Crystal, Symmetry, Case, Method, Remark, ΔHf [eV per atom], experimental value
Co4Ag3In3Sn2, R3m, -, PBEsol, not the ground state, 0.24, -
AgSbSe, #62, -, MS-B86bl, doubtful: it includes the strain energy of another functional's geometry, -0.05, -
SnRhCa, #129, -, r²SCAN+rVV10, -, -0.73, -
TiFeSr3O7, #107, -, r²SCAN+U, -, -2.90, -
barringerite (Fe2P), -, -, rVV10, -, -0.35, "formation enthalpy -160.3 kJ/mol (298 K, relative to white phosphorus)"
Al3PtLa2CaGe2, #38, -, r2SCAN, -, -0.87, -
olivine MgLiPO4, -, -, r²SCAN0, -, -2.83, -
Sr4CuAuBi2, P4/nmm, 2 + 2 superlattice, PET-MAD-S 1.6+D3(BJ) (machine-learned potential), -, -0.76, -
RhNiCuAl3, P4mm, -, optB88-vdW, -, -0.65, -
Hf2VS4Se2, C2/m, "sheet, 1 layer", rVV10, -, -1.18, -
Tm4N2S3, #12, -, r2SCAN, -, -2.29, -
Zn2PtBaSi, #107, -, PET-OMat-S (machine-learned potential), -, -0.48, -
ordered CdSiP1.5As0.5, #5, -, r²SCAN+D4, doubtful: it includes the strain energy of another functional's geometry, -0.26, -
Pt27Sc9B, #193, spin-restricted, r2SCAN, -, -1.09, -
Y2LaCaSe4, #10, -, r²SCAN+rVV10, -, -2.16, -
BaSr2Pt2, P4/mbm, -, r2SCAN, -, -0.73, -
SnCu2Au2Sb, #160, -, PET-OMAD-S (machine-learned potential), -, 0.07, -
NbPaO5, #62, -, revTPSS, -, -3.08, -
PbBrCl, Pnma, -, r²SCAN+rVV10, -, -1.28, -
C28H14F2N4, #2, -, LDA, doubtful: it includes the strain energy of another functional's geometry, -0.04, -
Sr2Y2Al3TaO12, P1, -, r2SCAN, -, -3.44, -
GeSnC2, P3m1, -, PET-OMat-S (machine-learned potential), -, 0.78, -
Cu4ScY, #12, -, r2SCAN, -, -0.20, -
ZnCu2GeS4, #1, -, HSE06, -, -0.56, -